DFT results

formula, space group, functional, remark, result
Al5CoY, "P4/mmm, tetragonal", the RPA on formation and cohesion (on r2SCAN's orbitals), from ferromagnetic hcp Co, energy of formation from the elements within the RPA -0.49 eV atom⁻¹
Ni4MnCe, "F-43m, cubic", the RPA on formation and cohesion (on r2SCAN's orbitals), from α-Mn, energy of formation from the elements within the RPA -0.332 eV atom⁻¹
SnCdLi2, "Fm-3m, cubic", the RPA on formation and cohesion (on r2SCAN's orbitals), from white Sn, energy of formation from the elements within the RPA -0.33 eV atom⁻¹
RhW, "Pmma, orthorhombic", the RPA on formation and cohesion (on r2SCAN's orbitals), -, energy of formation from the elements within the RPA -0.16 eV atom⁻¹; RPA cohesive energy 7.20 eV atom⁻¹
Ti3TeS5, "P3m1, trigonal", the RPA on formation and cohesion (on r2SCAN's orbitals), from hcp Ti, energy of formation from the elements within the RPA -1.29 eV atom⁻¹
Ca2SBr2, "R-3m, rhombohedral", the RPA on formation and cohesion (on r2SCAN's orbitals), -, energy of formation from the elements within the RPA -2.36 eV atom⁻¹; RPA cohesive energy 4.00 eV atom⁻¹
Fe2GeSi, P4/mmm, the RPA on formation and cohesion (on r2SCAN's orbitals), -, energy of formation from the elements within the RPA -0.07 eV atom⁻¹; RPA cohesive energy 4.26 eV atom⁻¹
HgLi2O2, "R-3m, rhombohedral", the RPA on formation and cohesion (on r2SCAN's orbitals), -, energy of formation from the elements within the RPA -1.45 eV atom⁻¹; RPA cohesive energy 3.08 eV atom⁻¹